DFT results

InAl2 in I4/mmm by AM05 -> cell volume 115.2 Å³, number of formula units Z 2
HfZrZnIn in P4mm by PET-OMAD-S (machine-learned potential) -> unit-cell volume 77.15 Å³, number of atoms in the cell 4
Rb₃NbSeTe₃ in R3m by PET-MAD-S 1.6 (machine-learned potential) -> volume of the conventional unit cell (hexagonal axes, Z = 3) 1002 Å³
Ca₆Y₂O₉ in P3̄m1 by r2SCAN -> cell volume V 236.5 Å³, number of atoms in the cell 17, volume per atom 13.91 Å³